compound & space group & theory & remark & result \\
\hline
cesium rubidium neptunium oxide (Cs2RbNpO5) & No. 63 & DFT-r2SCAN & - & conventional cell volume 774.4 Å³; number of formula units Z 4 \\
HfTiCr6C4N4 & P-1 & DFT-r2SCAN & - & cell volume V (16 atoms) 143.2 Å³ \\
F & R-3m & r2SCAN+D3(BJ) & doubtful: two programs disagree under rVV10 & cell volume V (hexagonal axes) 86.42 Å³; number of atoms in the cell 6 \\
NbCu4S4Cl & No. 5 & r2SCAN+rVV10 & - & unit cell volume 784.0 Å³; number of formula units Z 4 \\
IrSF & No. 156 & SevenNet-l3i5+D3(BJ) (machine-learned potential) & - & volume of the conventional unit cell (Z = 1) 48.25 Å³ \\
Mg4Ag3Bi intermetallic & No. 123 & DFT-r2SCAN & - & unit cell volume 160.6 Å³; number of atoms in the cell 8; volume per atom 20.07 Å³ \\
Ca2GeTe3 & No. 164 & PET-OMAD-S (machine-learned potential) & - & unit cell volume 177.7 Å³; number of atoms in the cell 6 \\
In2GaAlSb4 & R3m & PET-OMat-S (machine-learned potential) & - & unit-cell volume (hexagonal axes) 798.7 Å³; number of atoms in the cell 24; volume per atom 33.28 Å³ \\
RhPt & R-3m & SCAN & - & unit cell volume (hexagonal axes, Z = 3) 84.96 Å³; volume per atom 14.16 Å³ \\
magnesium aluminum boride (Mg2AlB2) & No. 166 & DFT-r2SCAN & - & conventional cell volume (hexagonal axes, 30 atoms) 402.6 Å³ \\
Y2Rh2Zn intermetallic & No. 71 & DFT-PBEsol & - & conventional cell volume (10 atoms) 192.8 Å³ \\
gallium arsenide (GaAs) & No. 194 & GFN1-xTB (tight binding) & - & volume of the conventional unit cell 79.25 Å³; number of formula units Z 2; volume per atom 19.81 Å³ \\